Task: estimate the Boltzmann equation in r2SCAN+rVV10, with Mg's mass set to 79 result for zinc-blende MgSe (F-43m) (temperature: 300, mass of: Mg, mass: 79.0).
Answer: average lattice thermal conductivity at 300 K (BTE, r2SCAN) with the atomic mass of one element changed 16.01 W/m·K, largest eigenvalue of κ<sub>lat</sub> (r2SCAN, phonon BTE, T = 300 K, one element's mass altered) 16.01 W/m·K, lattice thermal conductivity along the least conductive direction at 300 K (BTE, r2SCAN, one element's atomic mass modified) 16.01 W/m·K, ratio of maximum to minimum directional lattice thermal conductivity at 300 K from the Boltzmann transport equation with r2SCAN and an altered atomic mass for one element 1.00, isotopically pure average lattice thermal conductivity at 300 K (r2SCAN, BTE, one element's mass changed) 17.05 W/m·K and average phonon linewidth-to-frequency ratio at 300 K from the r2SCAN Boltzmann transport equation with the mass of one element modified 0.97 %

Q: What does Boltzmann equation in r2SCAN, with Hf's mass set to 89 give for scheelite HfGeO<sub>4</sub> (temperature: 300, grain: 20, mass of: Hf, mass: 89.0)?
A: The average lattice thermal conductivity at 300 K (BTE, r2SCAN) with the atomic mass of one element changed is 14.34 W/m·K, the largest eigenvalue of κ<sub>lat</sub> (r2SCAN, phonon BTE, T = 300 K, one element's mass altered) is 16.44 W/m·K, the lattice thermal conductivity along the least conductive direction at 300 K (BTE, r2SCAN, one element's atomic mass modified) is 10.13 W/m·K, the ratio of maximum to minimum directional lattice thermal conductivity at 300 K from the Boltzmann transport equation with r2SCAN and an altered atomic mass for one element is 1.62, the isotopically pure average lattice thermal conductivity at 300 K (r2SCAN, BTE, one element's mass changed) is 14.57 W/m·K and the average phonon linewidth-to-frequency ratio at 300 K from the r2SCAN Boltzmann transport equation with the mass of one element modified is 1.07 %.

Task: estimate the Boltzmann equation in r2SCAN, with Na's mass set to 7 result for beta-NaVO<sub>3</sub> (temperature: 300, mass of: Na, mass: 7.0).
Answer: average lattice thermal conductivity at 300 K (BTE, r2SCAN) with the atomic mass of one element changed 2.37 W/m·K, largest eigenvalue of κ<sub>lat</sub> (r2SCAN, phonon BTE, T = 300 K, one element's mass altered) 4.28 W/m·K, lattice thermal conductivity along the least conductive direction at 300 K (BTE, r2SCAN, one element's atomic mass modified) 1.11 W/m·K, ratio of maximum to minimum directional lattice thermal conductivity at 300 K from the Boltzmann transport equation with r2SCAN and an altered atomic mass for one element 3.84, isotopically pure average lattice thermal conductivity at 300 K (r2SCAN, BTE, one element's mass changed) 2.38 W/m·K and average phonon linewidth-to-frequency ratio at 300 K from the r2SCAN Boltzmann transport equation with the mass of one element modified 5.56 %

Task: estimate the Boltzmann equation in r2SCAN, with Ta's mass set to 92.9 result for TaNb2B3O12 (I41/amd) (temperature: 300, mass of: Ta, mass: 92.9).
Answer: average lattice thermal conductivity at 300 K (BTE, r2SCAN) with the atomic mass of one element changed 38.73 W/m·K, largest eigenvalue of κ<sub>lat</sub> (r2SCAN, phonon BTE, T = 300 K, one element's mass altered) 45.70 W/m·K, lattice thermal conductivity along the least conductive direction at 300 K (BTE, r2SCAN, one element's atomic mass modified) 35.25 W/m·K, ratio of maximum to minimum directional lattice thermal conductivity at 300 K from the Boltzmann transport equation with r2SCAN and an altered atomic mass for one element 1.30, isotopically pure average lattice thermal conductivity at 300 K (r2SCAN, BTE, one element's mass changed) 38.87 W/m·K and average phonon linewidth-to-frequency ratio at 300 K from the r2SCAN Boltzmann transport equation with the mass of one element modified 0.63 %